Computed values

Calculations on triclinic Ca3CoFe12Ti16O48 in P1, triclinic with r2SCAN+U yield a cell volume (80 atoms) of 836.8 Å³ and a volume per atom of 10.46 Å³.

Calculations on Mn5Si3-type pentatitanium trisilicide with PET-OMAD-S (machine-learned potential) yield a unit cell volume of 240.7 Å³ and a number of atoms in the cell of 16.

Calculations on hexagonal Ni2CoSe3 in P6_3/mcm, hexagonal with r2SCAN meta-GGA yield a unit cell volume of 191.8 Å³ and a number of atoms in the cell of 12.

With r2SCAN meta-GGA, we obtain for hexagonal ThIrAl in P-62m, hexagonal a unit cell volume of 185.8 Å³ and a number of formula units Z of 3.

With HSE06 hybrid DFT, we obtain for rhombohedral CdBiO3 in R3, rhombohedral a volume of the unit cell (hexagonal axes) of 431.8 Å³, a number of formula units Z of 6 and a volume per atom of 14.39 Å³.

Calculations on AgTaO3 in Pm-3m with CHGNet 0.3.0 (machine-learned potential) yield a cell volume (Z = 1) of 64.02 Å³.

Calculations on chalcopyrite zinc germanium diarsenide in I-42d, tetragonal with vdW-DF3-opt2 yield a unit-cell volume of 366.9 Å³ and a number of formula units Z of 4.

Calculations on rhombohedral TlMoCl6 in R3, rhombohedral with r2SCAN+U+rVV10 yield a volume of the conventional unit cell (hexagonal axes, 24 atoms) of 629.8 Å³ and a volume per atom of 26.24 Å³.

With GFN1-xTB (tight binding), we obtain for rhombohedral Ga5SbP2As4 in R3, rhombohedral a unit cell volume (hexagonal axes) of 858.2 Å³ and a number of atoms in the cell of 36.

With r2SCAN meta-GGA, we obtain for Ca3Y2Sb4 in P41 a volume of the conventional unit cell (36 atoms) of 1081 Å³ and a volume per atom of 30.04 Å³.

Calculations on orthorhombic CsCuSe in Cmcm, orthorhombic with HSE06 hybrid DFT yield a unit-cell volume (12 atoms) of 451.3 Å³ and a volume per atom of 37.61 Å³.

With PET-MAD-S 1.6 (machine-learned potential), we obtain for monoclinic Hg6S2Se3Te in Pm, monoclinic a volume of the unit cell (Z = 1) of 352.9 Å³ and a volume per atom of 29.41 Å³.